DFT results

[r2SCAN+U] triclinic Al9CrO12(BO3)2 (space group P1, #1): E_hull = 7 meV per atom, ρ_calc = 3.02 g cm⁻³
[DFT (r2SCAN)] Bi2CuTaO6 (space group P21/c): E_hull = 101 meV per atom, cohesive energy of the solid = 5.11 eV atom⁻¹, ρ_calc = 9.02 g cm⁻³, SOC-corrected formation energy = -1.666 eV atom⁻¹
[DFT (r2SCAN)] rhombohedral SrCd2UO6 (space group R3, #146): E_hull = 87 meV per atom, cohesive energy of the solid = 5.13 eV atom⁻¹, ρ_calc = 7.11 g cm⁻³, SOC-corrected formation energy = -2.511 eV atom⁻¹
[DFT (r2SCAN)] monoclinic LiNbO2F2 (space group P21/c, #14): E_hull = 9 meV per atom, cohesive energy of the solid = 5.69 eV atom⁻¹, ρ_calc = 4.16 g cm⁻³
[r2SCAN+rVV10] monoclinic GdI3 (space group C2/m, #12): E_hull = 0.0 meV per atom, cohesive energy of the solid = 3.75 eV atom⁻¹, ρ_calc = 5.15 g cm⁻³, SOC-corrected formation energy = -1.574 eV atom⁻¹ [experiment: GdI3 (R-3): density 5.2 g/cm³ (single crystal, Ce-doped), formation enthalpy -147.6 kcal/mol (298 K)]
[r2SCAN+rVV10] orthorhombic TlYbI3 (space group Cmcm, #63): E_hull = 0.0 meV per atom, cohesive energy of the solid = 3.13 eV atom⁻¹, ρ_calc = 6.55 g cm⁻³, SOC-corrected formation energy = -1.273 eV atom⁻¹
[DFT (r2SCAN)] rhombohedral Rb2BaOsO6 (space group R-3, #148): E_hull = 4 meV per atom, cohesive energy of the solid = 4.66 eV atom⁻¹, ρ_calc = 5.60 g cm⁻³, SOC-corrected formation energy = -1.794 eV atom⁻¹
[r2SCAN+rVV10] monoclinic C6H4BO2Cl (space group C2/c, #15): E_hull = 235 meV per atom, cohesive energy of the solid = 5.41 eV atom⁻¹, ρ_calc = 1.67 g cm⁻³
[DFT (r2SCAN)] NaAgPbF6 (space group P42nm): E_hull = 20 meV per atom, cohesive energy of the solid = 3.48 eV atom⁻¹, ρ_calc = 5.22 g cm⁻³, SOC-corrected formation energy = -2.111 eV atom⁻¹
[r2SCAN+rVV10] triclinic C9H16N2O3 (space group P-1, #2): E_hull = 127 meV per atom, cohesive energy of the solid = 4.50 eV atom⁻¹, ρ_calc = 1.37 g cm⁻³
[r2SCAN+U+rVV10] triclinic TlMoCl5 (space group P-1, #2): E_hull = 62 meV per atom, ρ_calc = 4.39 g cm⁻³, SOC-corrected formation energy = -1.088 eV atom⁻¹
[r2SCAN+U] orthorhombic BaLa2VO5 (space group Immm, #71): E_hull = 24 meV per atom, ρ_calc = 6.43 g cm⁻³
[DFT (r2SCAN)] monoclinic Ag2(HF)2(HF2)F2 (space group C2/c, #15): E_hull = 43 meV per atom, cohesive energy of the solid = 3.09 eV atom⁻¹, ρ_calc = 3.43 g cm⁻³
[DFT (r2SCAN)] hexagonal La2Si3O9 (space group P63/m, #176): E_hull = 43 meV per atom, cohesive energy of the solid = 6.73 eV atom⁻¹, ρ_calc = 4.15 g cm⁻³
[DFT (r2SCAN)] Li2BaGeS4 (space group I-42m): E_hull = 0.0 meV per atom, cohesive energy of the solid = 4.07 eV atom⁻¹, ρ_calc = 3.23 g cm⁻³ [experiment: density 3.303 g/cm³ (tetragonal, calculated from X-ray cell)]
[DFT (r2SCAN)] K3NaP2O6F2 (space group P-3m1): E_hull = 0.0 meV per atom, cohesive energy of the solid = 4.70 eV atom⁻¹, ρ_calc = 2.67 g cm⁻³
[DFT (r2SCAN)] tetragonal Al2SiSe (space group I-42d, #122): E_hull = 71 meV per atom, cohesive energy of the solid = 3.96 eV atom⁻¹, ρ_calc = 2.85 g cm⁻³
[r2SCAN+rVV10] triclinic C14H16CuN2O6 (space group P-1, #2): E_hull = 190 meV per atom, cohesive energy of the solid = 4.88 eV atom⁻¹, ρ_calc = 1.67 g cm⁻³
[DFT (r2SCAN)] trigonal CsRhCdH6 (space group P312, #149): E_hull = 0.0 meV per atom, cohesive energy of the solid = 2.58 eV atom⁻¹, ρ_calc = 4.37 g cm⁻³
[r2SCAN+rVV10] orthorhombic BaAgPuTe3 (space group Cmcm, #63): E_hull = 0.0 meV per atom, cohesive energy of the solid = 4.15 eV atom⁻¹, ρ_calc = 7.35 g cm⁻³, SOC-corrected formation energy = -1.355 eV atom⁻¹
[r2SCAN+rVV10] triclinic La6RuI10 (space group P-1, #2): E_hull = 12 meV per atom, cohesive energy of the solid = 4.26 eV atom⁻¹, ρ_calc = 5.17 g cm⁻³, SOC-corrected formation energy = -1.502 eV atom⁻¹
[r2SCAN+rVV10] monoclinic C10H13NO (space group P21, #4): E_hull = 112 meV per atom, cohesive energy of the solid = 4.78 eV atom⁻¹, ρ_calc = 1.22 g cm⁻³
[r2SCAN+rVV10] monoclinic C12H14Cl4CuF2N2 (space group P21/c, #14): E_hull = 167 meV per atom, cohesive energy of the solid = 4.54 eV atom⁻¹, ρ_calc = 1.88 g cm⁻³
[DFT (r2SCAN)] monoclinic Ca3SeO6 (space group P21/c, #14): E_hull = 9 meV per atom, cohesive energy of the solid = 4.95 eV atom⁻¹, ρ_calc = 4.06 g cm⁻³
[DFT (r2SCAN)] Ca9Fe2N8 (space group C2/m): E_hull = 61 meV per atom, cohesive energy of the solid = 4.38 eV atom⁻¹, ρ_calc = 2.98 g cm⁻³
[DFT (r2SCAN)] La2MnScS6 (space group P21/c): E_hull = 28 meV per atom, cohesive energy of the solid = 5.32 eV atom⁻¹, ρ_calc = 4.31 g cm⁻³
[r2SCAN+rVV10] orthorhombic CsAgThS3 (space group Cmcm, #63): E_hull = 0.0 meV per atom, cohesive energy of the solid = 4.92 eV atom⁻¹, ρ_calc = 5.55 g cm⁻³, SOC-corrected formation energy = -1.662 eV atom⁻¹
[DFT (r2SCAN)] triclinic Ca2PtTe4O10Cl2 (space group P-1, #2): E_hull = 15 meV per atom, cohesive energy of the solid = 4.19 eV atom⁻¹, ρ_calc = 5.16 g cm⁻³, SOC-corrected formation energy = -1.549 eV atom⁻¹
[r2SCAN+rVV10] α-PdCl2: E_hull = 36 meV per atom, cohesive energy of the solid = 3.03 eV atom⁻¹, ρ_calc = 4.37 g cm⁻³ [experiment: density 4 g/cm³ (orthorhombic, 291 K); PdCl2 (phase not stated): cohesive energy 2.83 eV per atom (heats of formation)]
[DFT (r2SCAN)] triclinic Cs4B9S9 (space group P-1, #2): E_hull = 0.0 meV per atom, cohesive energy of the solid = 4.77 eV atom⁻¹, ρ_calc = 2.80 g cm⁻³
[r2SCAN+U] triclinic Cu5Mn2(PO4)4(OH)2 (space group P-1, #2): E_hull = 2 meV per atom, ρ_calc = 4.26 g cm⁻³
[r2SCAN+rVV10] trigonal KLiPaCl6 (space group P-31c, #163): E_hull = 10 meV per atom, cohesive energy of the solid = 4.19 eV atom⁻¹, ρ_calc = 3.10 g cm⁻³, SOC-corrected formation energy = -2.269 eV atom⁻¹